Simulation summary

Q: What does DFT (PBEsol) give for AlInN2 (R-3m, rhombohedral)?
A: The unit-cell volume (hexagonal axes) is 127.4 Å³ and the number of formula units Z is 3.

Q: What does r²SCAN+rVV10 give for ReBrCl3 (Immm, orthorhombic)?
A: The unit-cell volume is 473.8 Å³, the number of atoms in the cell is 20 and the volume per atom is 23.69 Å³.

Task: estimate the r2SCAN meta-GGA result for Y3Ni4B4N3 (I4/mmm).
Answer: unit-cell volume (28 atoms) 307.2 Å³

Task: estimate the DFT (PBE) result for MnFeC2O6 (R-3, rhombohedral).
Answer: unit-cell volume (hexagonal axes, Z = 3) 307.9 Å³

Q: What does HSE06 hybrid DFT give for Mn3Se4 (Fd-3m, cubic)?
A: The unit-cell volume (Z = 8) is 1282 Å³.

Task: estimate the TPSS result for CaCd2SSe2 (Imm2, orthorhombic).
Answer: unit-cell volume 364.3 Å³, number of atoms in the cell 12 and volume per atom 30.36 Å³

Task: estimate the r2SCAN meta-GGA result for VMo2B4 (Immm, orthorhombic).
Answer: unit-cell volume (Z = 2) 129.4 Å³

Task: estimate the DFT-LDA result for orthorhombic copper cadmium germanium sulfide.
Answer: unit-cell volume (16 atoms) 299.7 Å³

Q: What does SevenNet-0 (machine-learned potential) give for KLaSi2O6 (Pmn2_1, orthorhombic)?
A: The unit-cell volume (Z = 2) is 330.8 Å³.

Q: What does r²SCAN+U+rVV10 give for MnInCl6 (C2, monoclinic)?
A: The unit-cell volume (Z = 2) is 395.2 Å³.

Task: estimate the HSE06 hybrid DFT result for YCO (C2/m, monoclinic).
Answer: unit-cell volume (Z = 4) 169.5 Å³ and volume per atom 14.12 Å³

Q: What does DFT (PBEsol) give for Ba2Cu3AuP8 (C2, monoclinic)?
A: The unit-cell volume is 572.2 Å³ and the number of atoms in the cell is 28.

Q: What does DFT (PBEsol) give for Mg3Zn5O8 (Pm, monoclinic)?
A: The unit-cell volume is 189.7 Å³, the number of atoms in the cell is 16 and the volume per atom is 11.85 Å³.

Task: estimate the DFT-LDA result for Y2RePt3Si4 (P-4m2).
Answer: unit-cell volume (10 atoms) 165.0 Å³ and volume per atom 16.50 Å³

Q: What does EAM (force field) give for CoCu2Ti4 (R-3m, rhombohedral) (remark: doubtful: it relaxed to a cell whose proportions differ from the given one's by over 8%)?
A: The unit-cell volume (hexagonal axes) is 320.1 Å³, the number of atoms in the cell is 21 and the volume per atom is 15.24 Å³.

Q: What does r2SCAN meta-GGA give for GaTi3N4 (Pm-3m, cubic)?
A: The unit-cell volume is 76.56 Å³ and the number of formula units Z is 1.